[r²SCAN+U] NiO9Se3Sr2 (P-1, no. 2): bulk modulus = 49 GPa